First-principles data

* cubic GeTe [Fm-3m]: WC cell volume (Z = 4) 212.4 Å³
* monoclinic Mg2Sn2As3P [C2]: r2SCAN+rVV10 cell volume 426.9 Å³, number of formula units Z 2
* orthorhombic WMo2ReS8 [Pmm2]: PBE+D3(BJ) cell volume (12 atoms) 206.5 Å³
* cubic RaEuHfSnO6 [F-43m]: r²SCAN cell volume (Z = 4) 568.8 Å³, volume per atom 14.22 Å³
* tetragonal SrCuTeF [P4/nmm]: GGA-PBEsol cell volume 159.7 Å³, number of formula units Z 2
* monoclinic Y2AgIn2 [P2_1/m]: r²SCAN cell volume (Z = 4) 510.8 Å³, volume per atom 25.54 Å³
* TlCl [Pm-3m]: SCAN cell volume 55.76 Å³, number of formula units Z 1
* orthorhombic Ti2NiP5 [Pnma]: r²SCAN cell volume 458.9 Å³, number of formula units Z 4
* tetragonal LiAlGeSe4 [I-4]: r2SCAN+rVV10 cell volume 339.9 Å³, number of formula units Z 2
* triclinic C19H3Cl9N2S2 [P-1]: r2SCAN+rVV10 cell volume 1055 Å³, number of atoms in the cell 70
* rhombohedral Be3BN3 [R3c]: r²SCAN cell volume (hexagonal axes, 42 atoms) 321.7 Å³
* full-Heusler NbFe2Al: vdW-DF cell volume 214.1 Å³, number of atoms in the cell 16, volume per atom 13.38 Å³
* cubic Ca2ZnSn [Fm-3m]: r²SCAN cell volume (16 atoms) 424.6 Å³
* orthorhombic HfVSiGe [Pmm2]: GGA-PBEsol cell volume 62.95 Å³, number of formula units Z 1
* monoclinic RbKCuCl4 [P2_1/m]: r2SCAN+rVV10 cell volume 383.2 Å³, number of formula units Z 2
* HfZrTa2Se8 [C2/m]: r2SCAN+D3(BJ) cell volume (24 atoms) 566.2 Å³